Simulation summary

At the DFT (r2SCAN) level, Mg2SiO4 (No. 148) shows a unit cell volume (hexagonal axes) of 1567 Å³, a number of atoms in the cell of 126 and a volume per atom of 12.44 Å³. According to PET-OMat-S (machine-learned potential), Y2ScAlN4 (No. 8) has a unit cell volume of 243.7 Å³ and a number of formula units Z of 2.